Calculated properties

## LiIrAuIn4 (#123)
phonons alone in PBEsol, at 300 K results
electron λ_mfp(300 K): 8.9 nm